Simulation summary

With DFT-r2SCAN, we obtain for hexagonal barium oxide (BaO) in #194 a hole mass (in the ab plane) of 3.9 m_e and a hole mass (along c) of 5.3 m_e.

With DFT-r2SCAN, we obtain for orthorhombic SrNiAl2 in #63 a share of the positive part of the expansion at 300 K that modes with a negative Grüneisen parameter cancel, by r2SCAN of 0.00 % and a mean linear thermal expansion at 300 K in the full quasi-harmonic approximation by r2SCAN of 13.8 10⁻⁶/K.

With r2SCAN and r2SCAN+rVV10, we obtain for monoclinic AgPb2Br5 in #15 a highest polar longitudinal frequency of 155 cm-1.

With DFT-r2SCAN, we obtain for Ta2O2N in P21/m (no spin) a formation energy of -1.84 eV/atom.

Calculations on ZnRu2O5 in Pmn21 with DFT-r2SCAN yield a volume of 10.8 Å³/atom.

Calculations on monoclinic SrCa3Ru4O12 in #6 with DFT-r2SCAN (remark: metallic, and in good metals electrons carry most of the heat) yield a bulk over shear modulus of 2.36, a longitudinal sound speed of 7.22 km/s, a transverse sound speed of 3.76 km/s, a mean sound speed of 4.20 km/s, a Debye temperature of 553 K and a minimum lattice thermal conductivity of 1.6 W/(m K).

With DFT-r2SCAN, we obtain for BaAl2Si2O8 in P21/c (at 300 K) a frequency below which heat is carried (50%) of 48 cm-1 and a frequency below which heat is carried (90%) of 271 cm-1.

Calculations on a Sn-on-Bi substitution (Sn(Bi)) in tetragonal TbBi2O4Br in #123 with r2SCAN with HSE06 band edges yield an emission width at 300 K (hole capture at charge -1) of 0.53 eV.

Calculations on P-43m Cu3NbS4(110) on Fd-3m La2Hf2O7(110) with r2SCAN+rVV10 yield a shortest distance across of 1.91 Å.

Calculations on orthorhombic BaPt2Si in #62 with DFT-r2SCAN yield a mean Bader charge (Ba) of 1.34 e, a mean Bader charge (Pt) of -1.35 e and a mean Bader charge (Si) of 1.37 e.

With r2SCAN+rVV10, we obtain for C17H16N4O2 in P-1 a mean Bader basin volume (C) of 9.7 Å³, a mean Bader basin volume (H) of 6.2 Å³, a mean Bader basin volume (O) of 13.3 Å³ and a mean Bader basin volume (N) of 16.1 Å³.

Calculations on hexagonal V4GaSnC2 in #187 with DFT-PBEsol (remark: without LO-TO splitting) yield a highest zone-center phonon of 698 cm-1.

With r2SCAN+rVV10, we obtain for MgB4(101) on AgInTe2(001) a work of separation of 1.51 J/m², a shortest distance across of 2.26 Å and an interface dipole of -2.40 eV.

Calculations on tetragonal BeGaAlTe4 in #82 with a fit to the RPA's screening (on r2SCAN's bands) yield an inverse range of the screening of 1.16 Å⁻¹.

Calculations on monoclinic Sr2Ti3O8 in #12 with TASK yield a computed excess of the least direct gap over the band gap in TASK of 0.11 eV.

With HSE06+SOC, we obtain for holes in Ba2MgBiSb in Cmc21 a Seebeck coefficient at 900 K (doping 1e+18 per cm³) of 457 μV/K, a Seebeck coefficient at 900 K (doping 1e+19 per cm³) of 388 μV/K, a Seebeck coefficient at 900 K (doping 1e+20 per cm³) of 205 μV/K and a Seebeck coefficient at 900 K (doping 1e+21 per cm³) of 62 μV/K.

With r2SCAN shifted to the HSE06 gap, we obtain for SrBiO2F in P21/m a refractive index at 589 nm (at 53° from a) of 1.87, a refractive index at 589 nm (at 25° from c) of 1.98 and a refractive index at 589 nm (along b) of 1.99.

Calculations on an Al-on-C substitution (Al(C)) in orthorhombic LiB13C2 in #74 (in the growth environment that most promotes this defect) with r2SCAN with HSE06 band edges yield a formation energy with Fermi level at valence band top (charge +3) of 2.71 eV, a formation energy with Fermi level at valence band top (charge +2) of 2.14 eV, a formation energy with Fermi level at valence band top (charge +1) of 1.81 eV, a formation energy with Fermi level at valence band top (charge 0) of 3.04 eV and a formation energy with Fermi level at valence band top (charge -1) of 5.31 eV.

With r2SCAN+U, we obtain for monoclinic TlCrF4 in #15 a sizes of spin moments (with spin-orbit coupling, Cr) of 2.37 μB.

Calculations on tetragonal platinum(II) sulfide (PtS) in #131 (-0.5% uniaxial deformation along [100]) with BEEF-vdW (remark: without LO-TO splitting) yield a highest zone-center phonon of 439 cm-1.

With DFT-r2SCAN, we obtain for rhombohedral Ba3SrY2Sb2O12 in #146 a bulk over shear modulus of 2.13, a longitudinal sound speed of 6.07 km/s, a transverse sound speed of 3.26 km/s, a mean sound speed of 3.64 km/s, a Debye temperature of 441 K and a minimum lattice thermal conductivity of 1.2 W/(m K).

Calculations on T′-neodymium cuprate with DFT (LDA) yield a formation energy of -2.86 eV/atom.

With r2SCAN+rVV10, we obtain for monoclinic Cs3NaTh2Se6 in #12 an energy above hull of 0.0 meV/atom, a cohesive energy of 4.53 eV/atom, a density of 5.46 g/cm³ and a formation energy with spin-orbit coupling of -1.829 eV/atom.

Calculations on orthorhombic RbNa2H3 in #71 with DFT-r2SCAN yield an energy above hull of 14 meV/atom, a cohesive energy of 1.91 eV/atom and a density of 2.03 g/cm³.

Calculations on monoclinic Ag2VF7 in #15 with DFT-r2SCAN yield a nearest neighbours (V–F) of 1.78 Å and a nearest neighbours (Ag–F) of 2.17 Å.

Calculations on amorphous (Y2O3)0.58(Ta2O5)0.42 with r2SCAN with HSE06's shift (remark: a learned potential made the glass) yield a computed Tauc gap of 5.056 eV and a refractive index at 633 nm of 2.042.

With r2SCAN+rVV10, we obtain for orthorhombic Fr2PdP in #38 a plasma frequency of 1.83 eV, a rms Fermi velocity of 3.51 ×10⁵ m/s, a resistivity times mean free path of 55.4 ×10⁻¹⁶ Ω m², a lowest plasma frequency of 0.20 eV, a highest plasma frequency of 3.15 eV and a resistivity times mean free path along best axis of 18.7 ×10⁻¹⁶ Ω m².

Calculations on LiCdMoF6 in P-31c with DFT-HSE06 yield a computed least direct gap of 3.40 eV.

Calculations on LiIn2AsSe2 in I-4m2 with r2SCAN+rVV10 yield an electrons per atom (filled shells, In 5s) of 1.0, a band centre from the valence band top (filled shells, In 5s) of -5.60 eV, an electrons per atom (filled shells, In 5p) of 1.6, an electrons per atom (filled shells, As 4s) of 1.5, a band centre from the valence band top (filled shells, As 4s) of -10.23 eV and an electrons per atom (filled shells, As 4p) of 3.8.

With r2SCAN+rVV10, we obtain for monoclinic Y6SnSi2Te3 in #12 a plasma frequency of 1.78 eV, a rms Fermi velocity of 4.98 ×10⁵ m/s, a resistivity times mean free path of 81.5 ×10⁻¹⁶ Ω m², a lowest plasma frequency of 1.64 eV, a highest plasma frequency of 1.97 eV and a resistivity times mean free path along best axis of 69.8 ×10⁻¹⁶ Ω m².

With DFT-HSE06, we obtain for rhombohedral BHS in #160 a computed least direct gap of 5.86 eV.

Calculations on orthorhombic MgRhSn2 in #63 with DFT-r2SCAN yield a bulk modulus of 94 GPa.